Simulation summary

In 3d5/2 in CuAu-type InCuS₂ was studied in HSE06 hybrid DFT, where its binding energy with respect to the top of the valence band equals 441.86 eV.

Within r2SCAN meta-GGA, O 1s in BaMn₂P₄O₁₄ (P1̄, No. 2) (reference: IrO2, in space group 136) is found to have a binding energy with respect to the top of the valence band of 530.39 eV, a BE shift of 0.39 eV, a core-level shift excluding final-state screening of -2.09 eV and a core-level shift due to final-state effects of 2.48 eV.

Ni 2p3/2 in high-temperature tetragonal NiLa₂O₄ was studied in r²SCAN+U, where its binding energy with respect to the top of the valence band equals 856.00 eV.

Within HSE06 hybrid DFT, the Zn 2p3/2 core level of ilmenite-type ZnSnO3 (R-3) is found to have a binding energy with respect to the top of the valence band of 1016.00 eV.

Hf 4f7/2 in m-HfO₂ was studied in HSE06 hybrid DFT, where its binding energy with respect to the top of the valence band equals 13.65 eV.

The O 1s core level of Sr4Ti3O10 (I4/mmm) was studied in HSE06 hybrid DFT, where its binding energy with respect to the top of the valence band equals 526.39 eV.

La 3d5/2 in orthorhombic FeLaO₃ (Pnma, No. 62) was studied in r²SCAN+U, where its binding energy with respect to the top of the valence band equals 829.69 eV.

Within r2SCAN meta-GGA, the Mg 2p core level of MgGeAs2 (I-42d) (reference: magnesium, in space group 194) is found to have a binding energy with respect to the top of the valence band of 49.41 eV, a BE shift of -0.09 eV, a core-level shift excluding final-state screening of -0.84 eV and a core-level shift due to final-state effects of 0.75 eV.

Within r2SCAN meta-GGA, Pb 4f in TiZr₃Pb₄O₁₂ (I4mm, No. 107) (reference: lead, in space group 225) is found to have a binding energy with respect to the top of the valence band of 136.70 eV, a BE shift of -0.20 eV, a core-level shift excluding final-state screening of -1.75 eV and a core-level shift due to final-state effects of 1.54 eV.

The O 1s core level of 2H-BaNiO3 (P63/mmc) was studied in r²SCAN+U, where its binding energy with respect to the top of the valence band equals 527.79 eV.